Calculated properties

Formula  Space group  Case  Method  Result
Na3Pb2PaSe6  C2/m  -  r²SCAN+rVV10  Se 4p PDOS per atom integrated over occupied states 4.7; centre of gravity of the occupied Se 4p states with respect to the top of the valence band -1.83 eV
alpha-MgCl2  R-3m  shear strain of +5.4% between the [1-100] and [11-20] directions  r²SCAN+D3(BJ)  lowest zone-center optical phonon frequency (negative if imaginary) 155.8 cm-1
AlP3N3HBr4Cl6  P-1  -  r²SCAN+rVV10  N–H nearest-neighbor distance 1.04 Å; P–N nearest-neighbor distance 1.55 Å; P–Cl nearest-neighbor distance 1.96 Å; Al–Br nearest-neighbor distance 2.30 Å; H–Br nearest-neighbor distance 2.32 Å
Ca2LaAgSe4  P2/m  mobile electrons  r²SCAN + SOC  (S²σ/τ)_max at T = 300 K 8.0 ×10¹⁰ W/(m K² s); (S²σ/τ)_max at T = 600 K 18 ×10¹⁰ W/(m K² s); (S²σ/τ)_max at T = 900 K 26 ×10¹⁰ W/(m K² s)
NaIn2PuBr6  R3  -  r²SCAN+U  total magnetic moment per atom 0.50 Bohr magnetons per atom
Pb2Mg(BO3)2  C2/m  -  r2SCAN meta-GGA  electric field gradient Vzz at Pb 14.2 ×10²¹ V/m²; lead electric field gradient (EFG) asymmetry parameter 0.75; electric field gradient Vzz at Mg 1.43 ×10²¹ V/m²; magnesium electric field gradient (EFG) asymmetry parameter 0.19; absolute value of the nuclear quadrupole coupling constant of magnesium 6.89 MHz; highest Mg NQR frequency 2.05 MHz
BiScO3  C2/c  interstitial H  DD-RSH-CAM  (+/-) charge transition level above the VBM 3.94 eV; (+/-) charge transition level below the CBM 0.55 eV
HfZr3Rh4Cu4Zn4  I222  -  r2SCAN meta-GGA  ΔHf -0.45 eV/atom
LaSn  Cmmm  -  r2SCAN meta-GGA  reflectance at a wavelength of 450 nm 55 %; reflectance at a wavelength of 550 nm 56 %; reflectance at a wavelength of 633 nm 58 %; reflectance at a wavelength of 650 nm 58 %
Ba2Au2In  Cmmm  -  r2SCAN meta-GGA  plasma energy 3.99 eV; rms Fermi velocity ⟨v_F²⟩^(1/2) 5.53 ×10⁵ m/s; ρλ 18.4 ×10⁻¹⁶ Ω m²; ωp,min 3.69 eV; maximum plasma energy ħω_p 4.39 eV; resistivity–mean free path product along the best axis 15.3 ×10⁻¹⁶ Ω m²
C4H4O6Pb  P2_12_12_1  -  r²SCAN+rVV10  ΔHf -0.94 eV/atom
Li2V4O11  C2  -  r2SCAN meta-GGA  ion-clamped dielectric constant (r²SCAN) 5.21
Pt4ZnSi3  Pm  -  r2SCAN meta-GGA  electric field gradient Vzz at Zn -2.64 ×10²¹ V/m²; zinc electric field gradient (EFG) asymmetry parameter 0.12; absolute value of the nuclear quadrupole coupling constant of zinc 7.77 MHz; highest Zn NQR frequency 2.32 MHz
NaTiSe4  P2_1/c  +2% isotropic strain within the (010) plane  HSE06 hybrid DFT  distance from sodium to the furthest atom in its first coordination sphere 3.629 Å; lattice strain perpendicular to the (010) planes -1.585 %
Zn0.5Ni0.5CO3  R-3c  chemically disordered alloy  r²SCAN+U  mixing enthalpy 0.7 meV atom⁻¹; interaction parameter of mixing Ω_mix 0.014 eV per shared site; net spin moment ms 0.00 Bohr magnetons per atom; theoretical density 4.42 g cm⁻³; excess volume over the linear Vegard interpolation between end members 0.0 %
Ti2Ru3Ga  P-3m1  -  r2SCAN meta-GGA  (ρλ)_max (worst transport axis) 23.9 ×10⁻¹⁶ Ω m²
AgSbS2  Pnma  -  HSE06 hybrid DFT  distance from silver to the furthest atom in its first coordination sphere 2.609 Å
MgAgIn14  P4/mmm  -  r2SCAN meta-GGA  volume per atom 25.1 A^3/atom
Mg4AlSn  P4/mmm  -  r2SCAN meta-GGA  Al 3p PDOS per atom integrated over occupied states 3.8; barycentre of the filled part of the Al 3p band referenced to the Fermi energy -1.70 eV; Sn 5s PDOS per atom integrated over occupied states 1.7; barycentre of the filled part of the Sn 5s band referenced to the Fermi energy -7.55 eV; Sn 5p PDOS per atom integrated over occupied states 4.5; barycentre of the filled part of the Sn 5p band referenced to the Fermi energy -2.15 eV
RbNiO2  P-1  double counting: following, bands: r2scan, kelvin: 600  r²SCAN+DMFT at 600 K, paramagnetic  Eg (DMFT, paramagnetic) 1.3 eV; maximum persistent local magnetic moment along one axis in the paramagnetic state (DMFT) 0.97 μB; maximum root-mean-square z component of the instantaneous local moment in DMFT 1.30 μB
SrP15  P-1  (001) surface, ending in P over 2 P  r²SCAN+rVV10  change in distance of the outermost P atoms from the slab midplane on relaxation 0.03 Å
SrCrSi4O10  P4/ncc  -  r²SCAN+U  B/G 2.62; speed of longitudinal sound waves 6.88 km s⁻¹; sound velocity vT (shear mode) 3.46 km s⁻¹; average sound velocity 3.88 km s⁻¹; TD 484 K; amorphous limit of the lattice thermal conductivity 1.3 W/mK
Tl3Pm2HoSe6  C2/m  -  r²SCAN+rVV10  volume per atom 29.3 A^3/atom
Cs3TlPb2(CO3)2AtF3  P-6m2  -  HSE06 hybrid DFT  calculated smallest direct gap 3.33 eV